Within r²SCAN, Ca$_{4}$Sr$_{8}$Ba (I4/m) is found to have a magnetic moment of 0.00 μB/formula unit.

Within r²SCAN+rVV10, MgGeTe$_{2}$ (R$\bar{3}$m) is found to have a magnetic moment of 0.00 μB/formula unit.

Within PBE, LaAgOS (P4/nmm) is found to have a magnetic moment of 0.00 μB per formula unit.

Within r²SCAN, Al$_{3}$Ti$_{5}$C (P6$_{3}$/mcm) is found to have a magnetic moment of 0.00 μB per formula unit.

AuFe$_{4}$Sc (F$\bar{4}$3m) was studied in r²SCAN (remark: another spin order may be lower), where its magnetic moment per formula unit equals 9.59 μB.

trirutile Ta$_{2}$CoO$_{6}$ was studied in B3LYP (remark: in its own antiferromagnetic order), where its magnetic moment equals 0.00 μB/formula unit.

Sn$_{12}$Au$_{4}$La (Im$\bar{3}$) was studied in r²SCAN, where its total magnetic moment equals 0.00 μB/formula unit.

Within r²SCAN+rVV10, Na2PbS2 (Pbcn) is found to have a total spin moment of 0.00 μB per formula unit.